Formula; Space group; System; Functional; Remark; Result
monoclinic Ca3Ni4Al7; C2/m, monoclinic; -; r²SCAN; -; "elastic constant C44 64.0 GPa; elastic constant C55 31.1 GPa; elastic constant C66 49.6 GPa; elastic constant C15 -8.6 GPa; elastic constant C25 5.3 GPa; elastic constant C35 12.9 GPa"
Sr7Re4O19; C2/m; -; HSE06; -; calculated direct band gap 1.18 eV
rhombohedral AgRhTe2; R-3m, rhombohedral; -; MACE-MPA-0 (machine-learned potential); -; frequency of the lowest Γ-point optical mode (negative values denote imaginary frequencies) 41.65 cm-1
triclinic Zn4GaAl5Se12; P1, triclinic; -; r²SCAN; -; formation energy per atom -0.9 eV per atom
monoclinic Ba3Al2S6; C2/c, monoclinic; -; HSE06; -; "calculated direct band gap 4.05 eV; calculated band gap with SOC 4.02 eV"
a-Pr0.9Sc0.1O1.5 deposited on 1L-MoS2; -; -; dielectric-dependent PBE0; "a learned potential made the glass; this method failed its lab check; 4f levels left out"; calculated E_g of the dielectric 4.958 eV
trigonal CaAs2O6; P-31m, trigonal; -; r²SCAN; -; "wavenumber of the most intense Raman band 746 cm-1; area fraction of the most intense Raman line in per cent 81; Raman scattering efficiency of the most intense mode 230 ×10⁻⁹ per cm per sr; spectrally integrated Raman efficiency (all bands) 280 ×10⁻⁹ per cm per sr; average high-frequency dielectric constant ε_∞ 3.35"
tetragonal Sr4Mn3O8Cl2; I4/mmm, tetragonal; temperature: 300 K; r2SCAN+U+rVV10; -; "50% quantile of the κ_L-weighted phonon frequency distribution for a 100 nm grain size 102 cm-1; 90% quantile of the κ_L-weighted phonon frequency distribution for a 100 nm grain size 334 cm-1"
tetragonal Ba3Hf2S7; I4/mmm, tetragonal; (100) facet, top layer Ba3Hf2S7, then Ba3Hf2S7, from the bulk band edges; r2SCAN+rVV10; -; surface ionisation energy 5.0 eV
monoclinic Tl2In2Se3; C2/m, monoclinic; -; r2SCAN+rVV10; -; "number of 6s electrons per thallium atom in filled states 1.9; thallium 6s band centre (filled states only, Fermi level at zero) -5.61 eV; number of 6p electrons per thallium atom in filled states 0.9; number of 5s electrons per indium atom in filled states 1.1; indium 5s band centre (filled states only, Fermi level at zero) -6.35 eV; number of 5p electrons per indium atom in filled states 1.7"
LaZnSi; P63/mmc; Li substituting for Zn, 1 in 12; HSE06; -; DOS within ~0.4 eV of E_F 0.441 states/eV per atom
tetragonal MgBeTe2; I-42d, tetragonal; (102) facet; r²SCAN; -; surface energy per unit area 0.4 J m-2
cubic Ca2Rh2O7; Fd-3m, cubic; -; r²SCAN; -; "Ca-site V_zz -7.46 ×10²¹ V/m²; Ca-site field-gradient asymmetry parameter 0.00; Ca quadrupolar coupling constant C_Q (absolute value) 7.36 MHz; highest NQR transition frequency for Ca 1.58 MHz; Rh-site V_zz -4.09 ×10²¹ V/m²; Rh-site field-gradient asymmetry parameter 0.00"
film of tetragonal BaO2(001) on cubic ZnGa2O4(100); -; -; r2SCAN+rVV10; -; "work of separation 0.81 J m-2; shortest distance across the interface 1.88 Å"
hexagonal MgPd6As4; P-6m2, hexagonal; -; r²SCAN; -; "number of 4d electrons per palladium atom in filled states 9.2; palladium 4d band centre (filled states only, Fermi level at zero) -3.58 eV; number of 4s electrons per arsenic atom in filled states 1.7; arsenic 4s band centre (filled states only, Fermi level at zero) -11.77 eV; number of 4p electrons per arsenic atom in filled states 3.6; arsenic 4p band centre (filled states only, Fermi level at zero) -4.46 eV"
argyrodite-type Ag7AsS6; -; -; r2SCAN + SOC; -; "energy separation of the spin-split valence bands 0.00 meV; valence-band linear Rashba/Dresselhaus spin-splitting coefficient 0.05 eV Å; SOC-induced conduction-band spin splitting 0.00 meV"